First-principles data

r2SCAN+rVV10 with HSE06 band edges predicts that Sr(i) in Sr3ScP3 (space group P2_1/c, no. 14) (in the growth that favours it most) (remark: further charges may be stable) has a formation energy in the +2 charge state with the Fermi level at the valence band maximum of -2.35 eV and a formation energy in the +1 charge state with the Fermi level at the valence band maximum of -0.62 eV.
r2SCAN with HSE06 band edges gives S(Al) in olivine-type magnesium thioaluminate (site 4c at 0.41 0.25 0.91, in the growth that favours it most) a formation energy in the +3 charge state with the Fermi level at the valence band maximum of 0.02 eV, a formation energy in the +2 charge state with the Fermi level at the valence band maximum of 0.19 eV, a formation energy in the +1 charge state with the Fermi level at the valence band maximum of 0.47 eV, a formation energy in the 0 charge state with the Fermi level at the valence band maximum of 1.88 eV and a formation energy in the -1 charge state with the Fermi level at the valence band maximum of 3.95 eV.
r2SCAN+rVV10 with HSE06 band edges gives interstitial O in PtOF2 (space group Pca21) (in equilibrium with the phases into which the crystal would decompose) a formation energy in the 0 charge state with the Fermi level at the valence band maximum of 2.96 eV.
r2SCAN with HSE06 band edges gives V(P) in Mg2ZnP2 (space group P3m1, no. 156) (site 1a at 0 0 0.61, in the growth that favours it most) (remark: further charges may be stable) a formation energy in the +3 charge state with the Fermi level at the valence band maximum of 0.88 eV, a formation energy in the +2 charge state with the Fermi level at the valence band maximum of 0.98 eV, a formation energy in the +1 charge state with the Fermi level at the valence band maximum of 1.25 eV, a formation energy in the 0 charge state with the Fermi level at the valence band maximum of 2.47 eV and a formation energy in the -1 charge state with the Fermi level at the valence band maximum of 3.79 eV.
r2SCAN with HSE06 band edges gives Sr(Rb) in Rb3PdH5 (space group P4/mbm, no. 127) (site 4h at 0.18 0.68 0.5, in equilibrium with the phases into which the crystal would decompose) (remark: further charges may be stable) a formation energy in the +1 charge state with the Fermi level at the valence band maximum of -2.12 eV and a formation energy in the -1 charge state with the Fermi level at the valence band maximum of 4.36 eV.
r2SCAN with HSE06 band edges gives Cl(N) in La(CN2)Cl (space group P2_1/m, no. 11) (site 2e at 0.12 0.25 0.88, in equilibrium with the phases into which the crystal would decompose) (remark: further charges may be stable) a formation energy in the 0 charge state with the Fermi level at the valence band maximum of 3.30 eV, a formation energy in the -1 charge state with the Fermi level at the valence band maximum of 7.38 eV, a formation energy in the -2 charge state with the Fermi level at the valence band maximum of 10.61 eV, a formation energy in the -3 charge state with the Fermi level at the valence band maximum of 14.80 eV and a formation energy in the -4 charge state with the Fermi level at the valence band maximum of 18.97 eV.
r2SCAN with HSE06 band edges gives Mn(Si) in BaSi6ON8 (space group Imm2, no. 44) (site 8e at 0.2 0.34 0.97, in the growth that favours it most) a formation energy in the -1 charge state with the Fermi level at the valence band maximum of 4.73 eV, a formation energy in the -2 charge state with the Fermi level at the valence band maximum of 7.85 eV and a formation energy in the -3 charge state with the Fermi level at the valence band maximum of 13.28 eV.
r2SCAN with HSE06 band edges predicts that C(O) in InSiO3 (space group P-31m, no. 162) (in the growth that favours it most) has a formation energy in the -2 charge state with the Fermi level at the valence band maximum of 11.03 eV.
r2SCAN+rVV10 with HSE06 band edges gives Br(Se) in DyPSe3S (space group P-1, no. 2) (site 2i at 0.43 0.26 0.38, in the growth that favours it most) a formation energy in the +1 charge state with the Fermi level at the valence band maximum of 0.04 eV, a formation energy in the 0 charge state with the Fermi level at the valence band maximum of 1.22 eV and a formation energy in the -1 charge state with the Fermi level at the valence band maximum of 2.57 eV.
r2SCAN with HSE06 band edges predicts that V(Sb) in Ga2SbP (space group I-42d, no. 122) (in the growth that favours it most) (remark: further charges may be stable) has a formation energy in the -3 charge state with the Fermi level at the valence band maximum of 5.96 eV.
r2SCAN with HSE06 band edges gives Mg(Sc) in Sc6MoO12 (space group R-3, no. 148) (in the growth that favours it most) a formation energy in the +1 charge state with the Fermi level at the valence band maximum of 0.98 eV and a formation energy in the -1 charge state with the Fermi level at the valence band maximum of 2.94 eV.
r2SCAN with HSE06 band edges predicts that O vacancy in GaGeO3 (space group P-31m) (in the growth that favours it most) has a formation energy in the +2 charge state with the Fermi level at the valence band maximum of -1.59 eV, a formation energy in the +1 charge state with the Fermi level at the valence band maximum of -0.19 eV and a formation energy in the 0 charge state with the Fermi level at the valence band maximum of 1.44 eV.
r2SCAN with HSE06 band edges gives Mn(i) in ZnInGaO4 (IGZO) (space group R3m, no. 160) (in the growth that favours it most) (remark: further charges may be stable) a formation energy in the +4 charge state with the Fermi level at the valence band maximum of -5.57 eV and a formation energy in the +2 charge state with the Fermi level at the valence band maximum of -3.13 eV.
r2SCAN with HSE06 band edges predicts that Ti(i) in pyrochlore thulium dititanate (in the growth that favours it most) has a formation energy in the -3 charge state with the Fermi level at the valence band maximum of 14.59 eV and a formation energy in the -4 charge state with the Fermi level at the valence band maximum of 18.23 eV.
r2SCAN with HSE06 band edges gives Cl(O) in Ba2Si3O8 (dibarium trisilicate) (space group P2_1/c, no. 14) (site 4e at 0.23 0.23 0.48, in the growth that favours it most) a formation energy in the +1 charge state with the Fermi level at the valence band maximum of -2.01 eV, a formation energy in the 0 charge state with the Fermi level at the valence band maximum of 3.18 eV and a formation energy in the -1 charge state with the Fermi level at the valence band maximum of 7.54 eV.
r2SCAN with HSE06 band edges predicts that V(N) in Mg2ZnN2 (space group I4/mmm, no. 139) (in equilibrium with the phases into which the crystal would decompose) (remark: further charges may be stable) has a formation energy in the +3 charge state with the Fermi level at the valence band maximum of -0.50 eV, a formation energy in the +2 charge state with the Fermi level at the valence band maximum of -0.55 eV, a formation energy in the +1 charge state with the Fermi level at the valence band maximum of -0.12 eV and a formation energy in the 0 charge state with the Fermi level at the valence band maximum of 1.17 eV.